First-principles data

Crystal	Space group	Case	Theory	Remark	Result
Hg2 Ir1 Li2 O6	#12	-	HSE06 hybrid DFT	-	max abs(m) in Ir atomic spheres 0.36 Bohr magnetons; max abs(m) in O atomic spheres 0.18 Bohr magnetons
Ba3Au4Si4	C2/m	-	r2SCAN meta-GGA	-	Fermi-level DOS projected onto Ba 5d orbitals (per eV per Ba atom) 0.55; Fermi-level DOS projected onto Au 5d orbitals (per eV per Au atom) 0.13; Fermi-level DOS projected onto Si 3p orbitals (per eV per Si atom) 0.65
Mg2 O1 Se1	#59	at 300 kelvin	r2SCAN meta-GGA	-	κph 7.7 W m-1 K-1; monoisotopic lattice thermal conductivity 8.0 W m-1 K-1; κL at 100 nm grain size 5.6 W m-1 K-1; thermal diffusivity α (lattice only) 3.3 mm²/s; isochoric heat capacity per unit volume 2.32 MJ/(m³ K); heat-capacity-weighted anharmonic phonon linewidth as a percentage of frequency 2.0
Mg1 O6 Pt3	#146	-	HSE06 hybrid DFT	the magnetic order is undecided	net magnetization 0.0 μ_B/atom
As3 La8 P1 S4	#166	-	r2SCAN+rVV10	-	interband contribution to ε2 at 3 eV 5.4; interband contribution to ε2 at 5 eV 6.9
MnGeN2	P63/mmc	-	HSE06 hybrid DFT	doubtful	formation energy from the elements 0.2 eV per atom
AgZnPS4	Pna21	Ag on Zn's site, in the growth that favours it most	r2SCAN with HSE06 band edges	further charges may be stable	energy of defect formation with the Fermi level at the gap centre -0.32 eV
Zr2InN (0001)/AlGa3N4 (010) [wurtzite (11-20)]	-	-	r2SCAN+rVV10	this method failed a lab check: work of separation	work of separation 3.49 J/m2
Ag1 H3 K1	#139	-	HSE06 hybrid DFT	-	computed band-gap energy 1.5 eV
Au1 Cu2 Fe2 Ni1 Pt2	#115	(2,2) superlattice	r2SCAN+rVV10	-	average DOS within approximately ±0.4 eV of the Fermi level 0.442 states/eV per atom; spin polarization near EF -46.48 %; largest on-site spin moment 3.379 Bohr magnetons
Mo2 N1(011) slab	#59	Mo-terminated, with MoN beneath	r2SCAN meta-GGA	-	out-of-plane displacement of outer molybdenum atoms (positive away from the slab centre) -0.46 Å
Mg1 Na4 O6 Te1	#5	Mg antisite on the Na site, 2b (0 0.16 0.5), allowed μi giving the lowest defect E_form	r2SCAN with HSE06 band edges	further charges may be stable	formation energy in the +1 charge state with the Fermi level at the valence band maximum -2.77 eV; formation energy in the -1 charge state with the Fermi level at the valence band maximum 5.85 eV
Ag1 Cu1 In2 Te4	#82	-	r2SCAN+rVV10 and r2SCAN	-	average electronic dielectric constant 11.03
Rh1 S1 Sn1	#14	S-site Cl	r2SCAN with HSE06 band edges	further charges may be stable	zero-phonon energy for electron capture at a centre of charge +1 0.33 eV; E_rel (e⁻ capture at q = +1) 0.11 eV; ⟨ħω⟩ (e⁻ capture, initial q = +1) 27 meV; lower bound on the electron–phonon coupling strength (Huang–Rhys S) for electron capture at defect charge +1 4.2; classical nonradiative multiphonon (NMP) barrier for electron capture in charge state +1 0.11 eV; luminescence band maximum for radiative capture of an electron by the defect with charge +1 0.22 eV
O7 Si2 Tm2	#2	-	r2SCAN meta-GGA	-	electron DOS effective mass 0.50 m₀; effective density of states in the conduction band at 300 K 9e+18 cm^-3; energy distance from the lowest conduction band to the next 0.59 eV; hole eff. mass 17 m₀; density-of-states mass md* for holes 9.2 m₀; 300 K effective density of valence-band states NV 7e+20 cm^-3
Cs2 Cu3 F12 Ti1	#14	-	r2SCAN meta-GGA	-	Ti–F nearest-neighbor distance 1.87 Å; Cu–F nearest-neighbor distance 1.90 Å; Cs–F nearest-neighbor distance 3.09 Å
ordered Cd0.4Hg0.6S0.6Se0.4(010) slab	#44	t_film = 8.5 Å	DFT-LDA	-	surface electron affinity 4.8 eV
TbMo6Se8	R-3	-	r2SCAN meta-GGA	-	modulus of rigidity (G) 39.7 GPa; modulus of elasticity 102 GPa; Poisson's ratio 0.29; ρ 7.34 g/cm^3; B 76.5 GPa; elastic anisotropy index Aᵁ 0.95
In4 La1 S8 Sn1	#160	-	r2SCAN+rVV10	-	reflectance (λ = 450 nm) 25 %; reflectance (λ = 550 nm) 24 %; reflectance (λ = 633 nm) 26 %; reflectance (λ = 650 nm) 26 %
monoclinic double perovskite Sr2CaMoO6	-	at 300 kelvin	r2SCAN meta-GGA	-	wavenumber below which modes carry 50% of the heat in a polycrystal with 100 nm grains 67 cm-1; wavenumber below which modes carry 90% of the heat in a polycrystal with 100 nm grains 263 cm-1
KSrAsO4·8H2O	#109	-	r2SCAN meta-GGA	-	per-atom electron population of the occupied K(3p) states 6.0; normalized first moment of the occupied K 3p projected density of states about the VBM -10.25 eV; per-atom electron population of the occupied H(1s) states 0.4; normalized first moment of the occupied H 1s projected density of states about the VBM -6.13 eV; per-atom electron population of the occupied As(4s) states 0.5; normalized first moment of the occupied As 4s projected density of states about the VBM -7.53 eV
double perovskite Ba2InNbO6	-	-	r2SCAN meta-GGA	-	formation energy from the elements -2.9 eV per atom
C6H18B10O2	P-1	-	r2SCAN+rVV10	-	stiffness matrix element C24 -2.3 GPa; stiffness matrix element C25 -0.4 GPa; stiffness matrix element C26 -2.5 GPa; stiffness matrix element C34 -1.1 GPa; stiffness matrix element C35 -0.8 GPa; stiffness matrix element C36 1.0 GPa
CoSb2-type IrN2	-	ε_[010] = -1.2%, uniaxial	HSE06 hybrid DFT	-	wavenumber of the lowest-lying optical phonon at the Brillouin zone centre (negative if imaginary) 185.2 cm-1